Computed values

Q: What does r²SCAN+rVV10 give for a neutral Te vacancy in zirconium tritelluride (ZrTe₃) (space group P2₁/m) (Wyckoff position 2e at (0.07, 0.25, 0.83), Te-rich limit)?
A: The formation energy before relaxation is 1.24 eV and the net magnetic moment change Δμ is 0.0 Bohr magnetons.